Simulation summary

compound	symmetry	case	method	remark	lattice thermal conductivity along the b axis at 300 K (BTE, r2SCAN+U) with the atomic mass of one element modified [W m-1 K-1]	c-axis lattice thermal conductivity at 300 K from the Boltzmann transport equation in r2SCAN+U with the atomic mass of one element modified [W m-1 K-1]
MgMo<sub>2</sub>O<sub>4</sub>	Fd-3m	temperature: 300, mass of: Mg, mass: 240.0	Boltzmann equation in r²SCAN+U, with Mg's mass set to 240	without scattering by spins	18.62	18.62